Task: estimate the r²SCAN+U result for the (001) surface of MgFeAlO4 in P4122 (ending in half a plane of Mg over O).
Answer: filled surface states above valence top 0.37 eV and tensile surface stress averaged over directions 1.6 N/m

Task: estimate the r2SCAN result for Al6 Fe5 in Immm, orthorhombic.
Answer: shear modulus 79.4 GPa, Young's modulus 198 GPa, Poisson ratio 0.24, density 5.02 g/cm³, hydrostatic bulk modulus 128 GPa and universal anisotropy index 0.32

Task: estimate the r2SCAN result for Ca2 Ge1 Mg2 Si1 in P4mm, tetragonal.
Answer: rms displacement at 298 K (Ca, c) 0.100 Å, rms displacement at 298 K (Ca, perpendicular to c) 0.111 Å, rms displacement at 298 K (Mg, c) 0.102 Å, rms displacement at 298 K (Mg, perpendicular to c) 0.093 Å, rms displacement at 298 K (Ge, c) 0.092 Å and rms displacement at 298 K (Ge, perpendicular to c) 0.092 Å

Task: estimate the r²SCAN+rVV10 result for Br6 Li1 Sc2 in C2/c, monoclinic.
Answer: electron effective mass 2.60 m_e

Q: What does r²SCAN + SOC give for holes in CaF2 in Fm-3m?
A: The Seebeck coefficient at 300 K (doping 1e+18 per cm³) is 752 μV/K, the Seebeck coefficient at 300 K (doping 1e+19 per cm³) is 554 μV/K, the Seebeck coefficient at 300 K (doping 1e+20 per cm³) is 357 μV/K and the Seebeck coefficient at 300 K (doping 1e+21 per cm³) is 173 μV/K.

Q: What does r²SCAN + SOC give for electrons in Ca2(C2O4)Cl2·2H2O in C2/m?
A: The Seebeck coefficient at 900 K (doping 1e+18 per cm³) is -774 μV/K, the Seebeck coefficient at 900 K (doping 1e+19 per cm³) is -576 μV/K, the Seebeck coefficient at 900 K (doping 1e+20 per cm³) is -377 μV/K and the Seebeck coefficient at 900 K (doping 1e+21 per cm³) is -175 μV/K.

Q: What does r2SCAN give for Ag1 Au2 Ga2 Mg1 Y3 in Amm2, orthorhombic?
A: The width of hyperbolic range is 0.00 eV and the mean interband ε2 from 800 to 2500 nm is 33.

Q: What does PBEsol+DMFT give for Co4Pd3Pt in I4/mmm?
A: The largest lasting moment of a d shell in the paramagnet is 1.802 μB and the largest instantaneous moment of a d shell is 1.964 μB.

Task: estimate the r2SCAN result for B4 Bi1 Ga3 O12 in R32, rhombohedral (temperature: 300 K).
Answer: cubic forces at classical thermal displacements percent of harmonic 12, four phonon percent of heat carrying phonons scattering 7 and tunnelling percent of conductivity 8

Q: What does r2SCAN give for Ag2 S4 Sr1 Ti1 in I222, orthorhombic?
A: The mean on site force constant (Ag) is 56 N/m, the mean on site force constant (Sr) is 40 N/m, the mean on site force constant (Ti) is 263 N/m and the mean on site force constant (S) is 113 N/m.

Task: estimate the HSE06 + SOC result for In0.125Al0.4375Ga0.4375N/In0.1875Al0.8125N on GaN(0001).
Answer: electron barrier from the first layer into the second 0.204 eV and calculated first layer's gap 3.548 eV

Q: What does r2SCAN give for Ga3 Ge2 La3 Zn1 in P-62m, hexagonal?
A: The shear modulus is 25.0 GPa, the Young's modulus is 67.0 GPa, the Poisson ratio is 0.34, the density is 6.72 g/cm³, the hydrostatic bulk modulus is 68.3 GPa and the universal anisotropy index is 3.4.

Q: What does PBEsol give for Ga2B2As3Sb in R3m (on the lattice of Ga2B2P3Sb)?
A: The lowest optical phonon at the zone centre (negative if imaginary) is 39.51 cm⁻¹.

Q: What does r²SCAN + SOC give for ZnSiP in C2/m?
A: The valence spin splitting is 0.00 meV, the valence spin splitting coefficient α is 0.00 eV Å, the conduction spin splitting is 0.00 meV and the conduction spin splitting coefficient α is 0.00 eV Å.

Q: What does HSE12 give for Br4 Cl2 Na1 Te1 Tl1 in C2, monoclinic (at the lattice parameters of KNaTeBr4Cl2)?
A: The calculated smallest direct gap is 3.394 eV.

Q: What does r²SCAN+rVV10 give for Ag1 Ca1 Sb1 in P63mc, hexagonal?
A: The rms displacement along one axis at 298 K (Ca) is 0.107 Å, the rms displacement along one axis at 298 K (Ag) is 0.129 Å and the rms displacement along one axis at 298 K (Sb) is 0.092 Å.

Q: What does LDA give for Pd1 Pt1 Si4 in R-3m, rhombohedral?
A: The formation energy is -0.4 eV/atom.

Q: What does r2SCAN give for CoGa2Al6 in P-62m?
A: The superconducting temperature at other mu star (0.10) is 4.3 K and the superconducting temperature at other mu star (0.16) is 2.4 K.

Q: What does sX-LDA give for In1 Ir3 in Pm-3m, cubic (at the lattice parameters of Pt3In) (remark: doubtful)?
A: The mean Fermi velocity is 5.214 10⁵ m/s.

Q: What does r2SCAN give for Mo1 N4 Si1 Zn2 in Pc, monoclinic?
A: The density is 6.23 g/cm³, the energy above competing phases is 54 meV/atom and the cohesive energy is 4.70 eV/atom.

Task: estimate the r²SCAN+rVV10 result for WS2(0001) with a Ge2As2Te5(0001) overlayer.
Answer: work of separation 0.28 J/m², shortest distance across 3.55 Å and interface dipole -0.05 eV

Task: estimate the HSE06 result for B1 In1 N2 in P-4m2, tetragonal ((110) biaxial strain, ε = -0.75%).
Answer: calculated smallest direct gap 2.026 eV

Q: What does r2SCAN give for the (211) surface of MgZr3O in Pm-3m?
A: The surface energy is 1.6 J/m2.

Task: estimate the r2SCAN result for Bi1 O6 Pt1 Ra1 in P312, trigonal.
Answer: energy above hull 33 meV/atom, cohesive energy 4.23 eV/atom, density 7.84 g/cm³ and formation energy with spin-orbit coupling -1.254 eV/atom

Q: What does r2SCAN give for Al1 Co4 Ti3 in P4/mmm, tetragonal?
A: The elastic constant (C11) is 309 GPa, the elastic constant (C12) is 92.5 GPa, the elastic constant (C13) is 108 GPa, the elastic constant (C33) is 284 GPa, the elastic constant (C44) is 111 GPa and the elastic constant (C66) is 90.5 GPa.

Task: estimate the PBEsol result for Ag1 Au1 Li1 Ta1 Te4 in P222, orthorhombic.
Answer: volume 31 Å³/atom

Task: estimate the r2SCAN result for Al1 Ga1 Mg1 S4 in I-4, tetragonal.
Answer: vibrational free energy (50 K) 47 meV/atom, vibrational free energy (100 K) 45 meV/atom, vibrational free energy (200 K) 32 meV/atom, vibrational free energy (298 K) 10 meV/atom, vibrational free energy (600 K) -97 meV/atom and vibrational free energy (1000 K) -297 meV/atom

Task: estimate the r²SCAN+rVV10 result for amorphous C59H41 at 1.643 g/cm³ (remark: a learned potential made the glass).
Answer: harmonic heat capacity (100 K) 0.272 J/(g K), harmonic heat capacity (150 K) 0.457 J/(g K), harmonic heat capacity (200 K) 0.646 J/(g K), harmonic heat capacity (250 K) 0.838 J/(g K), harmonic heat capacity (300 K) 1.03 J/(g K) and harmonic heat capacity (400 K) 1.39 J/(g K)

Q: What does r²SCAN+rVV10 give for C8H12CdN10O2 in Cc?
A: The bulk over shear modulus is 2.62, the longitudinal sound speed is 3.72 km/s, the transverse sound speed is 1.87 km/s, the mean sound speed is 2.10 km/s, the Debye temperature is 290 K and the minimum lattice thermal conductivity is 0.89 W/(m K).

Q: What does HSE06 give for Bi1 F6 Hg1 Rb1 in P312, trigonal?
A: The calculated least direct gap is 4.97 eV, the calculated band gap with spin-orbit coupling is 4.73 eV and the calculated least direct gap with spin-orbit coupling is 4.73 eV.

Task: estimate the r²SCAN+U result for CsRb2PuCl5 in Immm.
Answer: field gradient Vzz (Cs) 3.17 ×10²¹ V/m², field gradient's asymmetry (Cs) 0.70, quadrupole coupling size (Cs) 0.263 MHz, highest NQR line (Cs) 0.053 MHz, field gradient Vzz (Rb) -3.09 ×10²¹ V/m² and field gradient's asymmetry (Rb) 0.20

Q: What does r2SCAN give for As4 Ca1 Co3 Rh3 in P-6m2, hexagonal?
A: The magnetic moment is 0.0 μB/atom.